DFT results

According to PET-OMat-S (machine-learned potential), CoPtNi2Si4 [Pm, monoclinic] has a volume of the conventional unit cell of 103.0 Å³ and a number of formula units Z of 1.
According to r2SCAN+rVV10, Mg5N2Te2 [Imma, orthorhombic] has a volume of the conventional unit cell of 655.6 Å³, a number of formula units Z of 4 and a volume per atom of 18.21 Å³.
At the r2SCAN level, Y3CuAu2Cd2In [Amm2, orthorhombic] shows a volume of the conventional unit cell (Z = 2) of 394.7 Å³.
At the r2SCAN level, Na4WO5 [I4] shows a volume of the conventional unit cell (20 atoms) of 246.6 Å³ and a volume per atom of 12.33 Å³.